Ti4AuSbN2 (P-6m2) was studied in r²SCAN, where its spin polarisation at the Fermi level equals 10 %.

Within r²SCAN, Ba4PdGa3 (Pmm2) is found to have a spin polarisation at the Fermi level of 11 %.

Within r2SCAN+U, Ag2BiCuF8 (#2) is found to have a spin polarisation at the Fermi level of 100 %.

Within r²SCAN, TiTa5Nb6 (Immm) is found to have a spin polarisation at the Fermi level of -1 %.

Within r²SCAN, Ag2Ba3InSr3 (#189) is found to have a spin polarisation at the Fermi level of -2 %.

Ag2F9K3Ni (#164) was studied in r2SCAN+U, where its spin polarisation at the Fermi level equals -100 %.